Simulation summary

formula & space group & system & functional & remark & result \\
\hline
BaMgSbH & P3m1 & - & r²SCAN & - & mass density 4.58 g/cc; atomisation energy per atom 3.07 eV atom⁻¹ \\
Au2Zn2Sb & I4/mmm & wavelength: 633, thickness: 10 & PBEsol, from the optical spectrum & - & intraband plasma frequency 6.79 eV \\
Cs3Sb2Te3 & R3 & - & r2SCAN+rVV10 & - & heat of formation -0.8 eV atom⁻¹ \\
Zr$_{3}$MoC$_{4}$ & C2/m & - & PET-OMAD-S (machine-learned potential) & - & compression modulus 237 GPa \\
Ba$_{2}$FeSbO$_{6}$ & Fm$\bar{3}$m & - & HSE06 & - & calculated direct band gap 3.40 eV; mass density 6.89 g/cc \\
Ba$_{5}$Zr$_{2}$O$_{9}$ & P2/c & - & r²SCAN & - & net spin moment 0.0 μ_B/atom \\
LiGa2SbO6 & R3 & - & PBE & - & heat of formation -1.7 eV atom⁻¹ \\
rock-salt titanium carbide & Fm$\bar{3}$m & -0.5% uniaxial strain along [111] & PBE & - & DOS near E$_{F}$ (about ±0.2 eV) 0.151 states/eV per atom; ⟨v$_{F}$⟩ 5.588 10⁵ m/s; direction-averaged ω$_{p}$ 3.592 eV; intraband plasma energy for polarisation parallel to the basal plane 3.554 eV; Drude plasma frequency for light polarized along c 3.667 eV; directionally averaged resistivity–mean free path product 23.44 10⁻¹⁶ Ω m² \\
InZrCl4F & C2/m & - & r2SCAN+rVV10 & - & calculated E$_{g}$ 2.5 eV \\
Rb$_{2}$Hf$_{3}$O$_{7}$ & P2/m & - & r2SCAN+rVV10 & - & mass density 6.80 g/cc; decomposition energy ΔE$_{d}$ (compound minus competing phases) 71 meV per atom; atomisation energy per atom 6.73 eV atom⁻¹ \\
AgCuAl$_{2}$ & P4/mmm & - & PBEsol & - & average volume per atom 15 Å3/atom \\
Ta$_{3}$SI$_{7}$ & P3m1 & - & r2SCAN+D3 & - & mass density 7.22 g/cc; decomposition energy ΔE$_{d}$ (compound minus competing phases) -11 meV per atom \\
GdFeNi$_{4}$Si$_{3}$ & P4/mmm & - & r²SCAN & - & net spin moment 1.2 μ_B/atom \\
wurtzite silicon carbide & - & +4.5% biaxial strain in the (10-10) plane, other dimensions held & PET-OMAD-S (machine-learned potential) & - & strain energy 66.54 meV per atom; average in-plane normal stress (+ tensile, − compressive) 20.80 GPa \\
ReTeS & F$\bar{4}$3m & - & r2SCAN+rVV10 & - & mass density 8.98 g/cc; decomposition energy ΔE$_{d}$ (compound minus competing phases) -30 meV per atom; atomisation energy per atom 4.97 eV atom⁻¹ \\
LiRh & P$\bar{6}$m2 & - & r²SCAN & - & mass density 6.95 g/cc; atomisation energy per atom 3.68 eV atom⁻¹; total density of states (TDOS) at E$_{F}$ 0.54 per eV per atom \\
CaAl$_{2}$Se$_{4}$ & I$\bar{4}$ & - & rSCAN & doubtful: it includes the strain energy of another functional's geometry & heat of formation -1.4 eV atom⁻¹ \\
NaNSe$_{3}$ & R$\bar{3}$c & - & revPBE & doubtful: it relaxed to a cell whose proportions differ from the given one's by over 8% & lowest optical-branch frequency at the BZ center (negative for an imaginary mode) -79.98 cm⁻¹ \\
Ti$_{2}$NSe & P6$_{3}$/mmc & - & PBE & - & mass density 5.93 g/cc; decomposition energy ΔE$_{d}$ (compound minus competing phases) 40 meV per atom; atomisation energy per atom 6.01 eV atom⁻¹; total density of states (TDOS) at E$_{F}$ 0.44 per eV per atom \\
MoO$_{2}$Cl$_{2}$·H$_{2}$O & Pmn2$_{1}$ & - & r²SCAN & - & ion-clamped dielectric constant 3.57 \\
CaIrO3 & Cmcm & - & r²SCAN & - & heat of formation -1.9 eV atom⁻¹ \\
K$_{2}$NaCrF$_{6}$ & P4/mmm & - & r2SCAN+U & - & mass density 3.15 g/cc; decomposition energy ΔE$_{d}$ (compound minus competing phases) 78 meV per atom \\
Al$_{2}$SbP & P$\bar{4}$m2 & - & PBE & - & average volume per atom 25 Å3/atom \\
chalcopyrite copper aluminum ditelluride & - & Al-site Hg, 1 in 8 & PBE+D3(BJ) & - & substitutional energy 1.0 eV \\